PBE gives Zn2STe (space group P-4m2, No. 115) a unit-cell volume (4 atoms) of 98.07 Å³.

r2SCAN+rVV10 gives Ba2(ClO2)4·7H2O (space group C2/c, No. 15) a unit-cell volume (Z = 4) of 1527 Å³.

PET-OMat-S (machine-learned potential) predicts that Ba3GeBr2 (space group Immm, No. 71) has a unit-cell volume (Z = 2) of 488.4 Å³ and a volume per atom of 40.70 Å³.

r2SCAN gives Y6Fe2In (space group Immm, No. 71) a unit-cell volume (36 atoms) of 953.6 Å³.